Calculated properties

At the r2SCAN+rVV10 with HSE06 band edges level, Se vacancy in MgZnSe2 in P3m1 (site 1a at 0 0 0.62, in the growth that favours it most) (remark: further charges may be stable) shows a defect formation energy at mid-gap of 1.67 eV. According to r2SCAN with HSE06 band edges, a Co vacancy (V(Co)) in CoPSe in #61 (in the growth regime where the defect forms most readily) (remark: further charges may be stable) has a defect formation energy at mid-gap of 2.75 eV. According to r2SCAN with HSE06 band edges, a Cr-for-Sc substitution (Cr(Sc)) in Ba₂ScO₃F in #107 (in the growth regime where the defect forms most readily) has a defect formation energy at mid-gap of -0.09 eV.